Simulation summary

r2SCAN run on monoclinic Mo2As3P (Cm, monoclinic) finished: magnetic moment = 0.00 μB/formula unit
HSE06 run on Na6MgBr8 (Fm-3m) finished: magnetic moment = 0.00 μB/formula unit
r²SCAN+U run on triclinic Na2CoC2O6 (P-1, triclinic) finished: magnetic moment = 0.00 μB/formula unit
r²SCAN+rVV10 run on rhombohedral LaGeCl (R-3m, rhombohedral) finished: magnetic moment = 0.00 μB/formula unit
PBE run on orthorhombic PtTaSi (Pnma, orthorhombic) finished: magnetic moment = 0.00 μB/formula unit
r²SCAN+U run on tetragonal Co7Cs7O16 (P-4, tetragonal) finished: magnetic moment = 8.00 μB/formula unit
r²SCAN+rVV10 run on Be(N3)Br (C2/m) finished: magnetic moment = 0.00 μB/formula unit
vdW-DF3-opt2 run on orthorhombic Ga3As2SCl (Pmn21, orthorhombic) finished: magnetic moment = 0.00 μB/formula unit
PBE+U run on triclinic V4Ni3SrO12 (P-1, triclinic) (remark: another spin order may be lower) finished: magnetic moment = 2.0 μB/formula unit
PW91 run on Heusler Co2MnSb finished: magnetic moment = 5.99 μB/formula unit
r2SCAN run on tetragonal Fe2Sr2O5 (P4/mmm, tetragonal) finished: magnetic moment = 0.00 μB/formula unit
r2SCAN run on monoclinic Ga2Co4Sc3 (C2/m, monoclinic) finished: magnetic moment = 4.94 μB/formula unit